Ru₂Si in #139 by hybrid DFT (HSE06) → calculated energy gap 0.00 eV